DFT results

crystal; space group; case; functional; result
Cs3TlMn2Br8; P-3m1; -; r²SCAN+U+rVV10; "m* of holes parallel to the (001) plane 4.7 m₀; hole effective mass along the c axis 6.1 m₀"
TiIrGe; P-6m2; -; DFT-PBEsol; "density of states N(E) averaged over approximately EF ± 0.2 eV 0.652 states/eV per atom; average Fermi velocity 4.324 10⁵ m/s; shear modulus (VRH average) 84.61 GPa; VRH-averaged elastic modulus E 224.1 GPa; energy per atom referenced to the Pnma structure 6.96 meV atom⁻¹; νH 0.324"
LaYAg2Sb4; P4mm; -; r²SCAN+rVV10; average imaginary part of the interband relative permittivity (800–2500 nm) 16
Sc8MnAl2; Immm; -; DFT-r2SCAN; "Bader partial charge averaged over Sc sites 1.05 e; Bader partial charge averaged over Mn sites -3.20 e; Bader partial charge averaged over Al sites -2.62 e"
P-3m1 MgCl2(0001) on Fd-3m Ge(111), fit 2; -; -; r²SCAN+rVV10; "work of separation (WoS) 0.192 J/m^2; shortest interatomic distance across the interface 3.49 Å; dipole-induced potential shift at the interface -0.188 eV"
Cu3AsTe2Se2; C2; under uniaxial strain of +1% in the [001] direction; DFT-PBEsol; lowest Γ-point phonon frequency excluding acoustic modes (imaginary reported as negative) 56.49 cm-1
Ba2Cu3F10; C2/m; -; DFT-r2SCAN; volume 13.6 Å^3/atom
Ca2MnPd3As4; P-4m2; -; DFT-r2SCAN; "N_3d(EF) of Ca in states/(eV·Ca atom) 0.16; N_3d(EF) of Mn in states/(eV·Mn atom) 0.39; N_4d(EF) of Pd in states/(eV·Pd atom) 0.35; N_4s(EF) of As in states/(eV·As atom) 0.042; N_4p(EF) of As in states/(eV·As atom) 0.42"
CaAgAuSi2; I-4m2; -; DFT-r2SCAN; formation energy -0.42 eV/atom
Sr5Au2N2; C2/m; -; r²SCAN+rVV10; calculated energy gap including spin-orbit interaction 0.00 eV
Li2CuO2; Immm; -; r²SCAN shifted to the HSE06 gap; "photon energy at which the direct absorption coefficient reaches 1 μm⁻¹ 3.95 eV; calculated E_onset − Eg 0.48 eV; photon energy at which the direct absorption coefficient reaches 10 μm⁻¹ 3.95 eV; direct absorption coefficient at 589 nm 0.00 per μm; ideal solar cell efficiency for a 0.5 μm thick absorber with direct absorption only 0.0 %"
AgAu5; P-1; -; DFT-PBEsol; density of states N(E) averaged over approximately EF ± 0.4 eV 0.273 states/eV per atom
Sr2LaAlO5; Ima2; -; r²SCAN+U ΔSCF; Stokes shift of the Ce³⁺ emission 0.44 eV
GdCrO3; Pnma; -; DFT-HSE06; "clamped-ion dielectric permittivity ε(∞) 4.75; refractive index n 2.18; double refraction 0.028; optical reflectivity at photon energies below Eg 0.138; optical polarizability 7.42 Å³ per formula unit"
Y7RuS5; Cmc21; -; DFT-r2SCAN; DOS at EF 0.43 per eV per atom
Sr2Ga; C2/m; -; DFT-r2SCAN; "cohesive energy 2.43 eV/atom; mass density 3.43 g/cm3"